Formula & Space group & Functional & Result \\
\hline
TlSb3S5 & P21/c & r2SCAN+rVV10 shifted to the HSE06 gap & calculated E$_{onset}$ − E$_g$ 0.09 eV; direct-transition absorption onset at α = 10 × 10⁴ cm⁻¹ 2.41 eV; α at 589 nm (direct transitions only) 0.00 per μm; ideal solar cell efficiency for a 0.5 μm thick absorber with direct absorption only 17.8 % \\
GaPuCl$_5$ & C2/c, No. 15 & r2SCAN+rVV10 shifted to the HSE06 gap & calculated E$_{onset}$ − E$_g$ 0.19 eV; direct-transition absorption onset at α = 10 × 10⁴ cm⁻¹ 1.19 eV; ideal solar cell efficiency for a 0.5 μm thick absorber with direct absorption only 22.7 % \\
Rb$_2$ZrS$_3$ & Cmcm, No. 63 & r2SCAN+rVV10 shifted to the HSE06 gap & calculated E$_{onset}$ − E$_g$ 0.03 eV; direct-transition absorption onset at α = 10 × 10⁴ cm⁻¹ 2.86 eV; α at 589 nm (direct transitions only) 0.00 per μm; ideal solar cell efficiency for a 0.5 μm thick absorber with direct absorption only 9.7 % \\
BaAgAuSiTe4 & C2 & r2SCAN shifted to the HSE06 gap + spin-orbit coupling & calculated E$_{onset}$ − E$_g$ 0.01 eV; direct-transition absorption onset at α = 10 × 10⁴ cm⁻¹ 2.15 eV; α at 589 nm (direct transitions only) 8.9 per μm; ideal solar cell efficiency for a 0.5 μm thick absorber with direct absorption only 8.1 % \\
GaSiAsTe & P3m1, No. 156 & r2SCAN+rVV10 shifted to the HSE06 gap & calculated E$_{onset}$ − E$_g$ 0.94 eV; direct-transition absorption onset at α = 10 × 10⁴ cm⁻¹ 2.38 eV; α at 589 nm (direct transitions only) 2.7 per μm; ideal solar cell efficiency for a 0.5 μm thick absorber with direct absorption only 15.3 % \\
C$_5$H$_6$MnN$_8$ & Fdd2, No. 43 & r2SCAN+rVV10 shifted to the HSE06 gap & calculated E$_{onset}$ − E$_g$ 0.03 eV; direct-transition absorption onset at α = 10 × 10⁴ cm⁻¹ 4.08 eV; α at 589 nm (direct transitions only) 0.00 per μm; ideal solar cell efficiency for a 0.5 μm thick absorber with direct absorption only 12.7 % \\
SrY$_2$Te$_4$ & Cmcm, No. 63 & r2SCAN+rVV10 shifted to the HSE06 gap & calculated E$_{onset}$ − E$_g$ 0.72 eV; direct-transition absorption onset at α = 10 × 10⁴ cm⁻¹ 2.58 eV; α at 589 nm (direct transitions only) 2.7 per μm; ideal solar cell efficiency for a 0.5 μm thick absorber with direct absorption only 14.0 % \\
P (phosphorus) & P2/m, No. 10 & r2SCAN+rVV10 shifted to the HSE06 gap & calculated E$_{onset}$ − E$_g$ 0.25 eV; direct-transition absorption onset at α = 10 × 10⁴ cm⁻¹ 2.29 eV; α at 589 nm (direct transitions only) 8.8 per μm; ideal solar cell efficiency for a 0.5 μm thick absorber with direct absorption only 13.5 % \\
LiTlSnSe2 & C2/m & r2SCAN+rVV10 shifted to the HSE06 gap & calculated E$_{onset}$ − E$_g$ 0.57 eV; direct-transition absorption onset at α = 10 × 10⁴ cm⁻¹ 2.04 eV; α at 589 nm (direct transitions only) 16 per μm; ideal solar cell efficiency for a 0.5 μm thick absorber with direct absorption only 16.4 % \\
Tl2Cu2ZrSe4 & C2/m & r2SCAN shifted to the HSE06 gap & calculated E$_{onset}$ − E$_g$ 0.03 eV; direct-transition absorption onset at α = 10 × 10⁴ cm⁻¹ 2.07 eV; α at 589 nm (direct transitions only) 13 per μm; ideal solar cell efficiency for a 0.5 μm thick absorber with direct absorption only 23.1 % \\
BaSrSi & Pnma, No. 62 & r2SCAN shifted to the HSE06 gap & calculated E$_{onset}$ − E$_g$ 0.01 eV; direct-transition absorption onset at α = 10 × 10⁴ cm⁻¹ 1.35 eV; α at 589 nm (direct transitions only) 55 per μm; ideal solar cell efficiency for a 0.5 μm thick absorber with direct absorption only 29.2 % \\
Co(SO$_4$)$_2$ & P1, No. 1 & r2SCAN+U shifted to the HSE06 gap & calculated E$_{onset}$ − E$_g$ 0.00 eV; direct-transition absorption onset at α = 10 × 10⁴ cm⁻¹ 1.15 eV; α at 589 nm (direct transitions only) 18 per μm; ideal solar cell efficiency for a 0.5 μm thick absorber with direct absorption only 33.3 % \\
LiGdSeS & R3m & r2SCAN shifted to the HSE06 gap & calculated E$_{onset}$ − E$_g$ 0.63 eV; direct-transition absorption onset at α = 10 × 10⁴ cm⁻¹ 3.53 eV; α at 589 nm (direct transitions only) 0.00 per μm; ideal solar cell efficiency for a 0.5 μm thick absorber with direct absorption only 2.7 % \\
BaIn$_2$Te$_4$ & I4/m, No. 87 & r2SCAN+rVV10 shifted to the HSE06 gap & calculated E$_{onset}$ − E$_g$ 0.84 eV; direct-transition absorption onset at α = 10 × 10⁴ cm⁻¹ 2.49 eV; α at 589 nm (direct transitions only) 0.00 per μm; ideal solar cell efficiency for a 0.5 μm thick absorber with direct absorption only 8.6 % \\
NaIrAsO$_6$ & P$\bar{3}$1c, No. 163 & r2SCAN shifted to the HSE06 gap & calculated E$_{onset}$ − E$_g$ 0.04 eV; direct-transition absorption onset at α = 10 × 10⁴ cm⁻¹ 1.98 eV; ideal solar cell efficiency for a 0.5 μm thick absorber with direct absorption only 28.3 % \\
SrBi$_3$O$_4$Cl$_3$ & I4mm, No. 107 & r2SCAN+rVV10 shifted to the HSE06 gap & calculated E$_{onset}$ − E$_g$ 0.49 eV; direct-transition absorption onset at α = 10 × 10⁴ cm⁻¹ 4.47 eV; α at 589 nm (direct transitions only) 0.00 per μm; ideal solar cell efficiency for a 0.5 μm thick absorber with direct absorption only 12.1 % \\